r2SCAN+rVV10 predicts that IrTe₂ (C2) has an E_exf (unrelaxed layer) of 46.1 meV Å⁻², a repeat distance per layer in the bulk of 5.51 angstrom and a shortest interatomic distance between layers of 3.42 angstrom.
r2SCAN gives CdBaO₂ (P3₁21) a wavenumber of the lowest-lying optical phonon at the Brillouin zone centre (negative if imaginary) of 24.99 1/cm.